Simulation summary

When V4W (space group R-3m) is calculated with DFT-r2SCAN, the distance to the convex hull is 3 meV/atom, the cohesion energy is 5.37 eV per atom, the N(E_F) is 1.25 per eV per atom, the bare Sommerfeld coefficient is 14.65 mJ/(mol K²), the theoretical density is 9.32 g/cm^3 and the E_form (SOC) is -0.033 eV per atom.